## B2 Mo0.5W0.5 (MoW) (space group Pm-3m, No. 221)
PET-OMAD-S (machine-learned potential) results
orientation-averaged linear thermal expansion coefficient α_L(300 K): 5.401 10⁻⁶/K
macroscopic Grüneisen parameter at 300 K: 1.800
C_P(T = 300 K): 47.30 J/(mol K)
entropy S at T = 298.15 K: 62.48 J/(mol K)